GFN1-xTB (tight binding) predicts that GeSi2 in C2/m has a unit-cell volume (24 atoms) of 547.4 Å³ and a volume per atom of 22.81 Å³. PBEsol gives BGa2Al3Sb6 in Cm a volume of the unit cell of 644.9 Å³ and a number of formula units Z of 2. r2SCAN gives MoSn2 in Fddd a conventional cell volume of 1001 Å³, a number of atoms in the cell of 48 and a volume per atom of 20.86 Å³. WC gives CaLuS2 in P4/mmm a cell volume (Z = 1) of 80.80 Å³. r2SCAN gives TiOsS in F-43m a unit cell volume (Z = 4) of 191.5 Å³ and a volume per atom of 15.96 Å³. r2SCAN predicts that Ni2MnSe4 in C2/m has a cell volume V of 255.8 Å³ and a number of formula units Z of 2. PBEsol gives Ba2BiPO6 in Fm-3m a unit-cell volume (Z = 4) of 535.5 Å³. HSE06 predicts that Cu3AsCl3 in Pm has a volume of the conventional unit cell (Z = 1) of 153.6 Å³.